DFT results

delta-WN (P-6m2) by DFT (r2SCAN) -> r²SCAN adhesion energy per unit area on nickel (111) 2.70 J m⁻², r²SCAN-calculated excess energy per unit area of the interface with Ni(111) 0.36 J m⁻², W_ad/W_coh with Ni(111) (r2SCAN) 0.63